{"compound": "Mn8Al", "space_group": "Fmmm", "method": "r²SCAN", "density [g/cm³]": 6.04, "energy above competing phases [meV/atom]": 29, "cohesive energy [eV/atom]": 3.32, "states at Fermi level [per eV per atom]": 0.44}
{"compound": "antiperovskite Co3SnC", "method": "r²SCAN", "density [g/cm³]": 9.13, "energy above competing phases [meV/atom]": 148, "cohesive energy [eV/atom]": 4.86, "states at Fermi level [per eV per atom]": 0.33}